DFT results

Bi2Pd2HfMg (I-42d, No. 122), n-type carriers; HSE06 with spin–orbit coupling; thermoelectric power (TEP) at 600 K with doping of 1e+18 per cubic centimetre: 32 uV/K; thermoelectric power (TEP) at 600 K with doping of 1e+19 per cubic centimetre: 11 uV/K; thermoelectric power (TEP) at 600 K with doping of 1e+20 per cubic centimetre: -113 uV/K; thermoelectric power (TEP) at 600 K with doping of 1e+21 per cubic centimetre: -92 uV/K
PaCoTlSe3 (Cmcm, No. 63); r²SCAN+rVV10; absolute local spin moment on Co including SOC: 1.81 Bohr magnetons; absolute local spin moment on Pa including SOC: 0.59 Bohr magnetons; spin contribution to the total magnetic moment with SOC: 1.03 μB per formula unit
yavapaiite-type BaGeP2O8, calculated at 300 K; r²SCAN; cubic anharmonic force as a percentage of the harmonic force at classical thermal displacements: 13; percent of heat-carrying phonon scattering due to four-phonon processes: 17; percentage of lattice thermal conductivity from wave-like tunnelling: 7
Ru2NbMg (P4/mmm, No. 123); r²SCAN; asymmetry parameter η of the Ru EFG tensor: 0.01; Ru quadrupolar coupling constant CQ (absolute value): 62.9 MHz; highest ν_NQR(Ru): 18.9 MHz
Cr5ZnSe8 (F-43m, No. 216), calculated at 600 K; r²SCAN; cubic anharmonic force as a percentage of the harmonic force at classical thermal displacements: 27; percent of heat-carrying phonon scattering due to four-phonon processes: 10; percentage of lattice thermal conductivity from wave-like tunnelling: 10
PdCuS2 (P42/mmc, No. 131); r²SCAN; magnetization M: 0.0 μB per atom
K2Tl2HgBr6 (C2/m); r²SCAN; non-SOC r2SCAN band gap: 2.25 eV
Y5La3Se8 (R-3m, No. 166); r²SCAN+rVV10; light transmittance τv of a 10 nm layer: 72 %; energy width ΔE of the hyperbolic window: 0.00 eV; mean imaginary part of the interband dielectric function from 800 to 2500 nm: 3.8
Ba2SrPbPt2O6 (Cm), +1.6% biaxial strain in the (010) plane, other dimensions held; HSE06; lowest q = 0 optical phonon frequency ν_opt (minus sign if imaginary): 21.67 1/cm
Ni2DyP2 (I4/mmm, No. 139); r²SCAN; mean imaginary part of the interband dielectric function from 800 to 2500 nm: 26
(110) orthorhombic PtGe surface, film 7.8 angstroms in thickness; MACE-MPA-0 (machine-learned potential); surface energy per unit area: 1.1 J/m^2
TaAgCaS4 (Cmcm, No. 63); r²SCAN with spin–orbit coupling; spin-splitting energy ΔE (VB): 0.00 meV; linear-in-k valence-band spin-splitting parameter: 0.00 eV Å; conduction band spin-splitting energy: 0.00 meV; spin-splitting strength α in the conduction band: 0.00 eV Å
MgZnGe (P4/nmm); r²SCAN; ε″ (interband, 3 eV): 49; ε″ (interband, 5 eV): 5.7
CrRbP2Se2S5 (C2, No. 5); r²SCAN+rVV10; electron effective mass along the b axis: 1.5 m0; electron m* at 13° relative to the a axis: 12 m0; electron effective mass at 13° from the normal to the ab plane: 15 m0
I4/mmm In(110) on Pm-3n W(100), fit 2; r²SCAN+rVV10; separation work: 2.94 J/m^2; smallest cross-interface atomic separation: 2.79 Å; ΔΦ (In relative to W): -0.488 eV
MnSeO4 (Cmcm, No. 63), calculated at 300 K; r²SCAN+U; κph: 4.5 W/(m·K); κ_lat without phonon-isotope scattering: 4.5 W/(m·K); polycrystalline lattice thermal conductivity (100 nm grain size): 3.4 W/(m·K); lattice component of thermal diffusivity: 1.9 mm²/s; CV: 2.34 MJ/(m³ K); heat-capacity-weighted anharmonic linewidth (% of frequency): 2.6
CdAg2SiTe4 (I-42m, No. 121), interstitial hydrogen (H(i)); HSE06; (1+/1−) charge transition level above the VBM: 0.58 eV; (1+/1−) charge transition level below the CBM: 0.53 eV
Bi2Ag4O5 (Pnna, No. 52), n-type carriers; HSE06; maximum power factor divided by relaxation time at 300 K: 9.1 ×10¹⁰ W/(m K² s); maximum power factor divided by relaxation time at 600 K: 17 ×10¹⁰ W/(m K² s); maximum power factor divided by relaxation time at 900 K: 21 ×10¹⁰ W/(m K² s)
Ni3Sr4O10 (I4/mmm, No. 139); HSE06; theoretical band-gap energy: 0.0 eV
ZrTe6Cl6 (Pbcm, No. 57); HSE06; theoretical direct band gap: 1.87 eV; theoretical energy gap including spin-orbit interaction: 1.72 eV; theoretical lowest direct energy gap with spin–orbit effects: 1.76 eV
BiOCl monolayer on an Al(111) electrode; r²SCAN+rVV10; unrelaxed separation energy per unit area: 0.266 J/m^2; vertical separation dz at the interface: 3.381 Å; contact work function: 4.123 eV; vacuum level (VL) shift due to the added sheet: 0.270 eV
TiMg2SiN4 (Pmc21, No. 26); HSE06; heat of formation: -1.3 eV atom⁻¹
amorphous ZrSiO4, tantalum at the zirconium position (Ta(Zr)), averaged over sites; HSE06 (remark: this method missed its lab check; a learned potential made the glass); vertical CTL (+1 → 0) vs. VBM: 5.49 eV; EC − Et, vertical transition +1 → 0: 0.13 eV; vertical CTL (0 → +1) vs. VBM: 3.32 eV; EC − Et, vertical transition 0 → +1: 2.30 eV; vertical CTL (-1 → 0) vs. VBM: 3.53 eV; EC − Et, vertical transition -1 → 0: 2.08 eV
rhombohedral alite (Ca3SiO5); HSE06; theoretical band-gap energy: 4.8 eV